Simulation summary

| Crystal | Space group | Case | Method | Remark | Result |
|---|---|---|---|---|---|
| Rb4SSe | R-3m, no. 166 | (11-20) facet, 11.0 Å slab | PET-MAD-S 1.6 (machine-learned potential) | - | surface energy per unit area 0.26 J m⁻² |
| BaPtGa | P213 | (001) surface, 3.4 Å film | r2SCAN+rVV10+SOC | - | work function φ 2.98 eV |
| LiPb2IrO6 | R3 | - | r²SCAN | - | ΔE_f -1.19 eV per atom |
| W2Ta2S3Se5 | Pm, no. 6 | neutral Se self-interstitial, vs. pure elements, 24 atoms/cell | rVV10 | doubtful: the cells may differ in a second way, such as a distortion that only some of them made, so their differences needn't come from the stated change | E_form 2.12 eV |
| In2NiSr | Cmcm, no. 63 | - | r²SCAN | - | L* value 82; a* value 0.00; CIELAB yellow-blue coordinate b* 5; CIELAB chroma 5 |
| Mn3Co4Ge | P4/mmm | - | r²SCAN | - | maximum local moment m_max 3.14 μB; μ_0M 1.65 T; absolute value of the spin polarization at E_F 93 %; magnetic energy difference ΔE = E_other − E_FM (lowest-energy other order) 42 meV per magnetic atom |
| HgSi2O5 | P2_1/c, no. 14 | - | r2SCANh | - | ΔE_f -2.35 eV per atom |
| SnCa2S4 | Cmmm, no. 65 | - | r2SCAN+rVV10 | - | hole effective mass along c 0.36 mₑ; m_h* (∥ a) 1.2 mₑ; m_h* (∥ b) 2.3 mₑ |
| Y6Fe2Bi | Immm | - | r²SCAN | - | Y 4d PDOS per atom integrated over occupied states 2.1; centroid of the occupied Y 4d PDOS (E_F = 0) -1.48 eV; Fe 3d PDOS per atom integrated over occupied states 6.8; centroid of the occupied Fe 3d PDOS (E_F = 0) -2.25 eV; Bi 6s PDOS per atom integrated over occupied states 1.6; centroid of the occupied Bi 6s PDOS (E_F = 0) -11.48 eV |
| HgAg2AcF8 | P-1, no. 2 | - | r²SCAN | - | μ_0M 0.062 T; spin polarization at the Fermi level -100 % |
| In4CdP4Se | R3m, no. 160 | - | r2SCAN+rVV10 | - | ΔE_f -0.42 eV per atom |
| SrO2H2 | Pnma, no. 62 | H vacancy, Wyckoff position 4c at (0.41, 0.25, 0.19) | r2SCAN with HSE06 band edges | - | trap level E_t − E_v (+/0) 1.68 eV; trap depth E_c − E_t (+/0) 4.24 eV; trap level E_t − E_v (0/-) 2.37 eV; trap depth E_c − E_t (0/-) 3.54 eV |
| MnTeSe4 | C2/m, no. 12 | - | r2SCAN+rVV10 | - | shortest Mn–Se bond length 2.52 Å; shortest Te–Se bond length 2.77 Å |
| ZnY2O4 | C2/m, no. 12 | H at an interstitial site | r2SCAN with HSE06 band edges | - | trap level E_t − E_v (+/-) 2.73 eV; trap depth E_c − E_t (+/-) 1.90 eV |
| C19H17NaO19Zn3 | P1 | - | r2SCAN+rVV10 | - | energy above hull (E_hull) 118 meV atom⁻¹; crystal binding energy relative to isolated atoms 5.03 eV per atom; ρ_calc 2.22 g/cc |
| W5Ta | Cmmm, no. 65 | [001] axis strained uniaxially by -3.6% | r²SCAN | without LO-TO splitting | highest optical phonon frequency at Γ 237 cm⁻¹ |